IrCo₆Ni₅ (#65); SevenNet-l3i5 (machine-learned potential); unit cell volume 267.2 Å³; number of formula units Z 2